r²SCAN run on Co5RuAl6 in Cmmm finished: ⟨V_Bader⟩(Co) = 17.4 Å3, ⟨V_Bader⟩(Ru) = 23.5 Å3, ⟨V_Bader⟩(Al) = 5.0 Å3
r2SCAN+rVV10 with HSE06 band edges run on tetragonal Hf5Te4(100) contact on tetragonal PbTiO3(100) (remark: this method failed a lab check: a barrier's change between two metals on one substrate) finished: barrier height ΦBn = 0.33 eV, barrier height ΦBp = 2.53 eV